| Formula | Symmetry | Functional | Result |
|---|---|---|---|
| monoclinic Sn₃Se₂S₂ | #12 | r2SCAN+rVV10 | average on-site harmonic force constant for tin 92 N/m; average on-site harmonic force constant for selenium 74 N/m; average on-site harmonic force constant for sulfur 98 N/m |
| orthorhombic SnPd | #62 | DFT (r2SCAN) | average on-site harmonic force constant for palladium 103 N/m; average on-site harmonic force constant for tin 123 N/m |
| PrP5 | P21/m | DFT (r2SCAN) | average on-site harmonic force constant for praseodymium 124 N/m; average on-site harmonic force constant for phosphorus 193 N/m |
| orthorhombic BaGe₆N₈ | #44 | DFT (r2SCAN) | average on-site harmonic force constant for barium 56 N/m; average on-site harmonic force constant for germanium 443 N/m; average on-site harmonic force constant for nitrogen 327 N/m |
| HgCu₂CaBa₂O₆ (Hg1212) | - | DFT (r2SCAN) | average on-site harmonic force constant for barium 107 N/m; average on-site harmonic force constant for calcium 118 N/m; average on-site harmonic force constant for copper 228 N/m; average on-site harmonic force constant for mercury 242 N/m; average on-site harmonic force constant for oxygen 140 N/m |
| Ba2Sr2Fe4O11 | Cmmm | r2SCAN+U | average on-site harmonic force constant for barium 127 N/m; average on-site harmonic force constant for strontium 112 N/m; average on-site harmonic force constant for iron 261 N/m; average on-site harmonic force constant for oxygen 125 N/m |
| rhombohedral OsLiF₆ | #148 | DFT (r2SCAN) | average on-site harmonic force constant for lithium 43 N/m; average on-site harmonic force constant for osmium 937 N/m; average on-site harmonic force constant for fluorine 173 N/m |
| tetragonal Al₈Cu₄Yb | #139 | DFT (r2SCAN) | average on-site harmonic force constant for ytterbium 114 N/m; average on-site harmonic force constant for copper 100 N/m; average on-site harmonic force constant for aluminum 119 N/m |